Calculated properties

| crystal | space group | functional | result |
|---|---|---|---|
| TlScSe2O8 | P-3m1 | MS2 | unit cell volume 207.6 Å³; number of atoms in the cell 12 |
| Ru2ThB2 | Fddd | r2SCAN | unit cell volume (40 atoms) 594.4 Å³; volume per atom 14.86 Å³ |
| TlSeO2F | P21/m | r2SCAN | unit cell volume 196.5 Å³; number of formula units Z 2 |
| Re5Ta2GeB2 | P4/mbm | r2SCAN | unit cell volume 266.8 Å³; number of atoms in the cell 20 |
| SnZnSSe | P2/m | r2SCAN | unit cell volume (Z = 2) 172.4 Å³; volume per atom 21.55 Å³ |
| ordered In0.5Ga0.5N | Cm | PET-OMAD-S (machine-learned potential) | unit cell volume (16 atoms) 213.8 Å³ |
| LiLa2NbO6 | P21/c | r2SCAN | unit cell volume (Z = 2) 257.2 Å³; volume per atom 12.86 Å³ |
| Zr5Se4 | I4/m | HSE06 | unit cell volume (18 atoms) 394.4 Å³ |